chalcopyrite AgGaS2 by r2SCAN -> band gap's slope at 300 K (by thermal expansion) -0.08 meV/K, band gap's zero point shift (by thermal expansion) -18 meV, band gap's shift at 300 K (by thermal expansion) -31 meV
O4 W1 Zn1 [P2/c, No. 13] by r2SCAN -> band gap's slope at 300 K (by vibrations at a fixed lattice) -0.47 meV/K, band gap's zero point shift (by vibrations at a fixed lattice) -408 meV, band gap's shift at 300 K (by vibrations at a fixed lattice) -487 meV
B9 Mg1 N1 [R-3m, No. 166] by r2SCAN -> band gap's slope at 300 K -0.33 meV/K, band gap's zero point shift -185 meV, band gap's shift at 300 K -242 meV, band gap's change from 0 to 300 K -57 meV, mean electronic permittivity 6.90